Computed values

Within DFT-r2SCAN, CaTiPd6 (space group P4/mmm) is found to have a unit cell volume of 127.4 Å³, a number of atoms in the cell of 8 and a volume per atom of 15.92 Å³. Hf1 Ni1 Ti1 (space group Fmmm) was studied in DFT-r2SCAN, where its cell volume V equals 388.4 Å³ and its number of formula units Z equals 8. Rb2KInBr4 (space group P2/m) was studied in r2SCAN0+SOC, where its cell volume V (Z = 1) equals 310.6 Å³ and its volume per atom equals 38.83 Å³. Within r2SCAN+rVV10, F18 P6 W1 (space group R-3) is found to have a cell volume (hexagonal axes) of 1071 Å³ and a number of atoms in the cell of 75. Ag1 Cu6 Ni1 (space group P2/m) was studied in EAM (force field), where its cell volume V (8 atoms) equals 100.8 Å³ and its volume per atom equals 12.60 Å³. rock salt hafnium nitride was studied in SevenNet-l3i5 (machine-learned potential), where its volume of the conventional unit cell equals 93.40 Å³ and its number of formula units Z equals 4. Within DFT-r2SCAN, Ni5 Sc6 (space group Immm) is found to have a unit-cell volume (Z = 2) of 368.3 Å³. Within rigid-ion Morse (force field), antifluorite lithium oxide is found to have a unit cell volume of 98.83 Å³, a number of formula units Z of 4 and a volume per atom of 8.236 Å³. cubic cesium lead chloride (space group Pm-3m) was studied in DFT-PBEsol, where its unit cell volume equals 177.8 Å³ and its number of formula units Z equals 1. ordered Cs$_{0.5}$K$_{0.5}$H (space group P3m1) was studied in r2SCAN+rVV10, where its volume of the unit cell equals 124.0 Å³ and its number of atoms in the cell equals 4. B1 C1 Zr2 (space group P-3m1) was studied in DFT-r2SCAN, where its volume of the conventional unit cell equals 55.38 Å³ and its number of formula units Z equals 1. Within DFT-r2SCAN, dolomite calcium magnesium carbonate is found to have a cell volume (hexagonal axes, Z = 3) of 319.2 Å³. Within DFT-PBEsol, Al1 Ga3 In2 P6 (space group Cm) is found to have a unit-cell volume (24 atoms) of 523.5 Å³ and a volume per atom of 21.81 Å³. hexagonal close-packed iridium was studied in revPBE, where its unit cell volume (2 atoms) equals 29.41 Å³. pyrite-type copper diselenide was studied in DFT-r2SCAN, where its unit cell volume (Z = 4) equals 229.9 Å³. Au2 Mg1 Sr1 (space group P4/mmm) was studied in DFT-HSE06, where its conventional cell volume (4 atoms) equals 92.00 Å³.